DFT results

crystal; space group; system; method; remark; result
palladium(II) oxychloride; I41/amd, #141; -; r²SCAN; -; "mn* parallel to the (001) plane 3.0 m_0; c-axis electron effective mass 0.96 m_0"
bromine monochloride; Cmcm, #63; (100)-plane biaxial strain: +1%; PBEsol+D4; "doubtful: it relaxed to a cell whose proportions differ from the given one's by over 8%; without LO-TO splitting"; maximum zone-center phonon frequency (no LO-TO splitting) 283 cm^-1
LuFe4Al8; I4/mmm, #139; -; r²SCAN; -; E_form -0.4 eV/atom
Ga6AsN5; P31m; -; r²SCAN; -; CBM effective mass 0.15 m_0